| crystal | space group | theory | remark | result |
|---|---|---|---|---|
| La7Co2Ag2 | Cmmm | r2SCAN | - | magnetic moment 0.00 μB/formula unit |
| ScZn2Ge | P4/mmm | r2SCAN | - | M_tot per f.u. 0.00 μ_B |
| RuB | P6_3/mmc | r2SCAN | - | net magnetic moment 0.00 μB/formula unit |
| CaMn3V4O12 | Cm | r2SCAN | another spin order may be lower | total magnetic moment 19.0 μB per formula unit |
| Co12Ni10GeB6 | Fm-3m | r2SCAN | - | net magnetic moment 21.72 μB per formula unit |
| Co2CuIn | P4/mmm | PBEsol | doubtful: it relaxed to a cell whose proportions differ from the given one's by over 8%; another spin order may be lower | net moment per formula unit 2.32 μB |
| Ni2MoO6 | Pbcn | r2SCAN+U | - | total magnetic moment 0.00 μB/formula unit |
| NiCo3B2 | Fmm2 | r2SCAN | other calculations of this phase find no net moment | total spin moment 4.23 μB per formula unit |
| half-Heusler NiZnSb | - | r2SCAN | - | net moment 0.00 μB/formula unit |
| Cs(O2)2Cl | Cm | r2SCAN | - | magnetic moment 0.00 μB per formula unit |
| Au3PoO6 | C2/m | r2SCAN | - | total spin moment 0.00 μB per formula unit |
| Cs2OsO4 | P2_1/c | r2SCAN | - | magnetic moment 0.00 μB per formula unit |
| Pd6NiAg | P4/mmm | vdW-DF2 | doubtful | net magnetic moment 1.28 μB/formula unit |
| Zr2TlC | R-3m | r2SCAN | - | M_tot per f.u. 0.00 μ_B |
| Ru2Co3Ni3 | P-4m2 | PBE | another spin order may be lower | total magnetic moment per formula unit 8.89 μB |
| La2CrNiO6 | R-3 | PBE | another spin order may be lower | total magnetic moment 4.0 μB/formula unit |